Calculated properties

Q: What does r²SCAN give for orthorhombic intermetallic LaPt in Cmcm?
A: The density of states at the Fermi level is 0.74 per eV per atom.